With r2SCAN meta-GGA, we obtain for Mg2PtZn (space group Pmmn) a mean Mg Bader volume of 5.7 Å³, a mean Pt Bader volume of 33.8 Å³ and a mean Zn Bader volume of 19.3 Å³. Calculations on Ta8Zr3Nb (space group C2/m) with PET-OMAD-S (machine-learned potential) yield a polycrystalline shear modulus in the Voigt-Reuss-Hill approximation of 20.38 GPa, an E_Hill of 58.20 GPa, a highest phonon frequency at q = 0 for the cell used in the calculation of 166.2 cm^-1, an energy of mixing ΔE_mix (reference states: Ta2Nb and Ta2Zr, both in space group I4/mmm) of 13.98 meV per atom, a ν_H of 0.428 and a speed of sound (longitudinal, polycrystalline) of 3.459 km s⁻¹. With LDA (VWN), we obtain for Sc3C2 (space group R-3m) (lattice parameters set to Sc3N2 values) a D(E) averaged from about 0.2 eV below to about 0.2 eV above E_F of 0.511 states/eV per atom. Calculations on Pt6InGe (space group P4/mmm) with r2SCAN meta-GGA yield a theoretical E_g (with SOC) of 0.00 eV. With r2SCAN meta-GGA, we obtain for Ag2Hf3OF12 (space group R-3m) a Hf–F nearest-neighbor distance of 1.98 Å, a Hf–O nearest-neighbor distance of 2.04 Å and an Ag–F nearest-neighbor distance of 2.49 Å. Calculations on VMnAs (space group P4/nmm) with r2SCAN meta-GGA yield a largest magnetic moment from the spin density integrated over an atomic sphere of 3.77 Bohr magnetons. Calculations on UC10O2N2H10Cl4 (space group P-1) with r2SCAN+rVV10 shifted to the HSE06 gap yield a static index of refraction (electronic only) of 1.83, a high-frequency dielectric constant ε_∞ of 3.36, a real part of the complex refractive index at 589 nm of 1.89, a double refraction at long wavelengths of 0.297, a birefringence value (Δn) at λ = 589 nm of 0.347 and a reciprocal dispersive power of 18. With r2SCAN meta-GGA, we obtain for Pu2Ni2Sn (space group P4/mbm) a maximum ρλ over the transport axes of 35.5 ×10⁻¹⁶ Ω m².